First-principles data

Task: estimate the DFT-r2SCAN result for Fe2Pd (space group Fd-3m).
Answer: density 9.27 g/cm³, energy above competing phases 65 meV/atom, cohesive energy 4.49 eV/atom and states at Fermi level 0.48 per eV per atom

Q: What does DFT-r2SCAN give for Sr3Ca5 (space group Cmmm)?
A: The density is 2.01 g/cm³.

Task: estimate the DFT-r2SCAN result for non-crystalline zirconium-tantalum-silicon (60 at.% Zr, 34 at.% Ta and 6 at.% Si) (remark: a learned potential made the glass).
Answer: density 9.299 g/cm³, mean coordination 12.313, mean bond length 3.112 Å and formation energy 0.056 eV/atom

Task: estimate the r2SCAN+rVV10 result for amorphous Si65La35 oxynitride with 55% N (remark: a learned potential made the glass).
Answer: density 4.40 g/cm³

Experiment gives Al2Si2O5(OH)4 (P1) a density of 2.65 g/cm³ (kaolinite, given as specific gravity).
Q: What does r2SCAN+D4 give for kaolinite (Al2Si2O5(OH)4)?
A: The density is 2.64 g/cm³ and the energy above competing phases is 9 meV/atom.

Q: What does r2SCAN+rVV10 give for glassy Si-K-Na-O (cation ratio Si:K:Na = 50:30:20) (remark: a learned potential made the glass)?
A: The density is 2.39 g/cm³.

Task: estimate the DFT-r2SCAN result for La3AlGe (space group Pmc2_1).
Answer: density 5.69 g/cm³, energy above competing phases 45 meV/atom, cohesive energy 4.46 eV/atom and states at Fermi level 0.38 per eV per atom

Q: What does DFT-r2SCAN give for MgTaN2 (space group P6_3/mmc)?
A: The density is 9.37 g/cm³, the energy above competing phases is 68 meV/atom, the cohesive energy is 6.11 eV/atom and the states at Fermi level is 0.22 per eV per atom.

Q: What does r2SCAN+rVV10 give for YbYI5 (space group Cmcm)?
A: The density is 5.53 g/cm³, the energy above competing phases is 64 meV/atom, the cohesive energy is 3.59 eV/atom and the states at Fermi level is 0.61 per eV per atom.

Task: estimate the r2SCAN+rVV10 result for KCuSiTe3 (space group P2_13).
Answer: density 4.35 g/cm³, energy above competing phases 129 meV/atom and cohesive energy 3.22 eV/atom

Q: What does r2SCAN+rVV10 give for glassy IZO (Zn:In = 79:21) (remark: a learned potential made the glass)?
A: The density is 5.93 g/cm³.

Task: estimate the DFT-r2SCAN result for CsBaSi2NH6F22 (space group P1).
Answer: density 2.68 g/cm³ and cohesive energy 3.85 eV/atom